La2Co3RuAs4 (P-4m2)
functional: r²SCAN
shear modulus: 72.9 GPa
Young's modulus: 185 GPa
Poisson ratio: 0.27
density: 8.36 g/cm³
hydrostatic bulk modulus: 133 GPa
universal anisotropy index: 0.13

rhombohedral Al3As2Bi5In4 (R3m)
functional: PET-OMat-S (machine-learned potential)
lowest optical phonon at the zone centre (negative if imaginary): 16.25 cm⁻¹

tetragonal Ca2GeMg2Si (P4mm), Ge-on-Si antisite (GeSi), at the chemical potential limit most favorable to the defect
functional: r2SCAN with HSE06 band edges
formation energy with Fermi level at valence band top (charge 0): 0.09 eV

Sr8P5Se (I-4)
functional: r2SCAN+rVV10
remark: metallic, and in good metals electrons carry most of the heat
bulk over shear modulus: 1.69
longitudinal sound speed: 4.49 km/s
transverse sound speed: 2.58 km/s
mean sound speed: 2.87 km/s
Debye temperature: 281 K
minimum lattice thermal conductivity: 0.58 W/(m K)

monoclinic Ga2Ge2O8Sr (P21/c), vacancy on the O sublattice (VO), Wyckoff position 4e (0.02, 0.08, 0.31), at the chemical potential limit most favorable to the defect
functional: r2SCAN with HSE06 band edges
remark: further charges may be stable
formation energy with Fermi level in mid gap: 0.73 eV

orthorhombic B3F3Li2O4 (P212121)
functional: r²SCAN
volume: 10.8 Å³ per atom

orthorhombic HfN5Ti4(010) surface (Immm), 6.4 Å thick film
functional: PBEsol
density of states within about 0.2 eV of the Fermi level: 0.400 states/eV per atom

MgAl2O4 spinel (Fd-3m)
functional: r²SCAN
band edge's slope at 300 K (valence edge at a fixed lattice): 0.31 meV/K
band edge's zero point shift (valence edge at a fixed lattice): 461 meV
band edge's shift at 300 K (valence edge at a fixed lattice): 501 meV